Within PET-OMat-S (machine-learned potential), Pb2O3 (P21/c) is found to have a unit cell volume (Z = 4) of 326.1 Å³.

Within WC, PtNa<sub>2</sub>S<sub>2</sub> (Immm, no. 71) is found to have a unit cell volume (10 atoms) of 200.2 Å³.

V<sub>8</sub>Hf<sub>3</sub>CuO<sub>24</sub> (P-1, no. 2) was studied in HSE, where its unit cell volume (Z = 1) equals 469.1 Å³.

Sn<sub>2</sub>TiO<sub>6</sub> (P4<sub>2</sub>/mnm, no. 136) was studied in HSE, where its unit cell volume equals 206.1 Å³ and its number of formula units Z equals 2.

Ti<sub>2</sub>OS<sub>2</sub> (P-6m2, no. 187) was studied in SevenNet-l3i5 (machine-learned potential), where its unit cell volume (5 atoms) equals 78.56 Å³.

Within MACE-MPA-0 (machine-learned potential), MnLiF<sub>3</sub> (P2<sub>1</sub>3, no. 198) (remark: not the ground state) is found to have a unit cell volume (20 atoms) of 244.2 Å³.

LaPd2Ga3 (P6/mmm) was studied in GGA-PBE, where its unit cell volume (Z = 1) equals 113.1 Å³.

WSe2 (P-6m2) was studied in r²SCAN+rVV10, where its unit cell volume equals 250.3 Å³ and its number of formula units Z equals 4.

Within Stillinger-Weber (force field), ZnHgSSe (R3m, no. 160) is found to have a unit cell volume (hexagonal axes, 12 atoms) of 288.1 Å³.

Within r²SCAN, Pb<sub>3</sub>TlMg<sub>4</sub> (Im-3m, no. 229) is found to have a unit cell volume of 404.2 Å³ and a number of atoms in the cell of 16.

Ga<sub>4</sub>Ir<sub>5</sub>Ru (P4/mmm, no. 123) was studied in r²SCAN, where its unit cell volume equals 139.1 Å³ and its number of formula units Z equals 1.

Within r²SCAN, BiSn<sub>2</sub>SbSeS<sub>4</sub> (Cm, no. 8) is found to have a unit cell volume of 490.6 Å³ and a number of atoms in the cell of 18.